LiYbF4 [I41/a]
functional: r2SCAN
isochoric specific heat capacity (298 K): 0.489 J/g·K

MgTaV2O6 [P1]
functional: r²SCAN+U
isochoric specific heat capacity (298 K): 0.465 J/g·K

Ga2ZrI6 [R-3]
functional: r²SCAN+rVV10
isochoric specific heat capacity (298 K): 0.222 J/g·K

CuMoO4 [P-1]
functional: r2SCAN
isochoric specific heat capacity (298 K): 0.496 J/g·K

Co2 Ga1 Sb1 V2 [I-42d]
functional: r2SCAN
isochoric specific heat capacity (298 K): 0.329 J/g·K

half-Heusler ScPtSb
functional: r2SCAN
isochoric specific heat capacity (298 K): 0.196 J/g·K

Mg3HgS4 [P-43m]
functional: r2SCAN
isochoric specific heat capacity (298 K): 0.443 J/g·K

Cu3V2O8 [P21/c]
functional: r2SCAN
isochoric specific heat capacity (298 K): 0.574 J/g·K

Ag1 Nd3 S7 Si1 [P63]
functional: r2SCAN
isochoric specific heat capacity (298 K): 0.340 J/g·K

Au1 N1 Sr2 [R-3m]
functional: r2SCAN
isochoric specific heat capacity (298 K): 0.242 J/g·K

Ga2 Mg1 N4 Si1 [I-42m]
functional: r2SCAN
isochoric specific heat capacity (298 K): 0.523 J/g·K